Simulation summary

Task: estimate the r²SCAN + spin-orbit coupling result for holes in chalcopyrite silver aluminum sulfide.
Answer: absolute Seebeck coefficient S(T = 300 K) at doping level N = 1e+18 cm⁻³ 748 μV/K, absolute Seebeck coefficient S(T = 300 K) at doping level N = 1e+19 cm⁻³ 550 μV/K, absolute Seebeck coefficient S(T = 300 K) at doping level N = 1e+20 cm⁻³ 354 μV/K and absolute Seebeck coefficient S(T = 300 K) at doping level N = 1e+21 cm⁻³ 166 μV/K

Q: What does HSE06 + spin-orbit coupling give for holes in tetragonal Ga2S4Sb (P4/nnc)?
A: The absolute Seebeck coefficient S(T = 300 K) at doping level N = 1e+18 cm⁻³ is 643 μV/K, the absolute Seebeck coefficient S(T = 300 K) at doping level N = 1e+19 cm⁻³ is 445 μV/K, the absolute Seebeck coefficient S(T = 300 K) at doping level N = 1e+20 cm⁻³ is 252 μV/K and the absolute Seebeck coefficient S(T = 300 K) at doping level N = 1e+21 cm⁻³ is 86 μV/K.

Task: estimate the HSE06 + spin-orbit coupling result for free carriers (electrons) in L12 Al3Lu.
Answer: absolute Seebeck coefficient S(T = 300 K) at doping level N = 1e+18 cm⁻³ 1 μV/K, absolute Seebeck coefficient S(T = 300 K) at doping level N = 1e+19 cm⁻³ 1 μV/K, absolute Seebeck coefficient S(T = 300 K) at doping level N = 1e+20 cm⁻³ 1 μV/K and absolute Seebeck coefficient S(T = 300 K) at doping level N = 1e+21 cm⁻³ 1 μV/K

Task: estimate the r²SCAN + spin-orbit coupling result for electrons in Zn5Al2S8 (I-4m2).
Answer: absolute Seebeck coefficient S(T = 300 K) at doping level N = 1e+18 cm⁻³ -311 μV/K, absolute Seebeck coefficient S(T = 300 K) at doping level N = 1e+19 cm⁻³ -134 μV/K and absolute Seebeck coefficient S(T = 300 K) at doping level N = 1e+20 cm⁻³ -38 μV/K

Q: What does HSE06 + spin-orbit coupling give for holes in tetragonal BaF11LiZr2 (I4/m) (remark: The holes are so heavy that they may hop rather than move in bands, which the calculation assumes)?
A: The absolute Seebeck coefficient S(T = 300 K) at doping level N = 1e+18 cm⁻³ is 729 μV/K, the absolute Seebeck coefficient S(T = 300 K) at doping level N = 1e+19 cm⁻³ is 530 μV/K, the absolute Seebeck coefficient S(T = 300 K) at doping level N = 1e+20 cm⁻³ is 332 μV/K and the absolute Seebeck coefficient S(T = 300 K) at doping level N = 1e+21 cm⁻³ is 129 μV/K.

Task: estimate the r²SCAN + spin-orbit coupling result for free carriers (electrons) in trigonal Ag2HfO8P2 (P-3).
Answer: absolute Seebeck coefficient S(T = 300 K) at doping level N = 1e+18 cm⁻³ -428 μV/K, absolute Seebeck coefficient S(T = 300 K) at doping level N = 1e+19 cm⁻³ -236 μV/K, absolute Seebeck coefficient S(T = 300 K) at doping level N = 1e+20 cm⁻³ -82 μV/K and absolute Seebeck coefficient S(T = 300 K) at doping level N = 1e+21 cm⁻³ -17 μV/K

Task: estimate the r²SCAN + spin-orbit coupling result for free carriers (electrons) in tetragonal CdHgS2 (P-4m2) (remark: The undoped crystal's own electrons and holes change the coefficient by 10 μV/K or more up to 10¹⁸ per cm³ at 900 K, and the second set's often at heavier doping and lower temperature too. Those values hang on the gap, and on giving electrons and holes the same relaxation time. r2SCAN usually makes a gap too narrow. HSE06 gives these bands a gap of 1.22 eV).
Answer: absolute Seebeck coefficient S(T = 300 K) at doping level N = 1e+18 cm⁻³ -189 μV/K and absolute Seebeck coefficient S(T = 300 K) at doping level N = 1e+19 cm⁻³ -63 μV/K

Task: estimate the HSE06 + spin-orbit coupling result for free carriers (electrons) in tetragonal Cd2SeTe (I-42d).
Answer: absolute Seebeck coefficient S(T = 300 K) at doping level N = 1e+18 cm⁻³ -209 μV/K and absolute Seebeck coefficient S(T = 300 K) at doping level N = 1e+19 cm⁻³ -69 μV/K